- molybdenite (molybdenum disulfide) in P63/mmc, #194, F dopant on a S site next to a Nb dopant on a Mo site: HSE06 pairing energy (energy cost of separating the pair) for F(S)^{1+} + Nb(Mo)^{1-} -> (F(S)-Nb(Mo))^{0} 0.86 eV, pairing energy (energy cost of separating the pair) for F(S)^{0} + Nb(Mo)^{1-} -> (F(S)-Nb(Mo))^{1-} 0.36 eV
- orthorhombic BiInTe in Pnma, #62: r2SCAN lattice thermal conductivity κ_a at room temperature from r2SCAN BTE calculations 1.63 W/mK, r2SCAN lattice thermal conductivity κ_L in the b direction at room temperature from the phonon Boltzmann equation 4.40 W/mK, c-axis phonon thermal conductivity κ_ph at room temperature (Boltzmann transport equation, r²SCAN meta-GGA) 0.94 W/mK, Λ at κ_cum/κ_L = 0.5 (r2SCAN phonon BTE, 300 K) 40.1 nm, isotope-pure κ_ph at room temperature, averaged over directions (BTE, r2SCAN) 2.34 W/mK, fractional four-phonon contribution to the inverse lifetime of heat-carrying phonons at room temperature from Boltzmann transport theory at the r2SCAN level 11.2 %
- monoclinic iron(II) ultraphosphate (FeP4O11) in P21/c, #14: r2SCAN+U electron effective mass at 7° from the normal to the bc plane 0.64 m₀, m_e* along b 0.69 m₀, electron effective mass m_e* at 7° from c 0.76 m₀
- K3Rh(C2O4)2Cl2·4H2O in C2/m, holes: r2SCAN + SOC (remark: The holes are so heavy that they may hop rather than move in bands, which the calculation assumes) Seebeck coefficient α for a doping density of 1e+18/cm³ at room temperature 718 μV/K, Seebeck coefficient α for a doping density of 1e+19/cm³ at room temperature 519 μV/K, Seebeck coefficient α for a doping density of 1e+20/cm³ at room temperature 320 μV/K, Seebeck coefficient α for a doping density of 1e+21/cm³ at room temperature 112 μV/K
- YbRhF6 in Fm-3m: r2SCAN abs(m_spin) on Yb (SOC) 0.84 μB, net μ_spin (SOC) 0.91 μB per formula unit
- trigonal InGa7Se7S in P3m1, #156, (0001) in-plane biaxial strain of +2%: LDA computed energy band gap 0.29 eV
- Cs2AuCl in Cmcm: PBEsol lowest optical-branch frequency at the BZ center (negative for an imaginary mode) 16.82 cm^-1
- non-crystalline (HfO2)0.846(La2O3)0.099(SiO2)0.055: r2SCAN (remark: a learned potential made the glass) dielectric constant κ (static) 20.7
- Cu7Si in Fm-3m: WC heat of formation -0.06 eV per atom
- orthorhombic Ce2AcUS8 in Pmmm, #47: r2SCAN heat of formation -1.97 eV per atom
- LaSc0.5Rh0.5O3 in Pnma, #62, random mixed crystal: HSE06 computed energy band gap 2.89 eV
- monoclinic Cu2B2SeS3 in C2, #5, T = 300 K: r2SCAN κ_L along a 9.7 W/mK, lattice thermal conductivity along the b axis 7.8 W/mK, lattice thermal conductivity κ_l in the c direction 9.6 W/mK
- orthorhombic BaNiSb2 in Fmm2, #42: r2SCAN+rVV10 ħω_p (intraband, unscreened) 3.35 eV, smallest principal Drude plasma energy ħω_p 1.04 eV, first (lowest) plasmon energy 12.01 eV, −ε_1/ε_2 at 633 nm 0.26, solar energy absorption of an opaque layer 50 %, visible transmittance T_vis at a film thickness of 10 nm 41 %
- Gd2O3 in Ia-3: r2SCAN (remark: the magnetic order is undecided) net magnetic moment μ 0.00 μ_B/atom
- trigonal CsHo(SeO4)2 in P-3, #147: r2SCAN heat of formation -1.72 eV per atom
- Y3AuAl3Sn2 in P-62m: r2SCAN (remark: metallic, and in good metals electrons carry most of the heat) bulk-to-shear modulus ratio 2.12, v_l 4.47 km s⁻¹, transverse speed of sound 2.41 km s⁻¹, mean sound velocity v_m 2.69 km s⁻¹, Debye characteristic temperature 284 K, amorphous limit of the lattice thermal conductivity 0.65 W/mK